First-principles data

hexagonal Ga3V3P8 (#174) | LDA | cell volume V (14 atoms): 269.2 Å³ | volume per atom: 19.23 Å³
tetragonal Y4N3 (#139) | MACE-MPA-0 (machine-learned potential) | cell volume V: 239.0 Å³ | number of atoms in the cell: 14
tetragonal Sc3Co2Pd4Sn3 (#139) | LDA | cell volume V (24 atoms): 376.6 Å³ | volume per atom: 15.69 Å³
trigonal CdZn2S2Se (#156) | PBE | cell volume V: 277.8 Å³ | number of formula units Z: 2
spinel ZnSc2O4 | PBEsol | cell volume V: 657.0 Å³ | number of formula units Z: 8 | volume per atom: 11.73 Å³
orthorhombic Y5SbBi4 (#71) | PBEsol | cell volume V: 599.9 Å³ | number of formula units Z: 2
tetragonal TlInTe2 | AM05 | cell volume V (Z = 4): 517.4 Å³
orthorhombic FeAl (#74) | AM05 | cell volume V: 97.38 Å³ | number of atoms in the cell: 8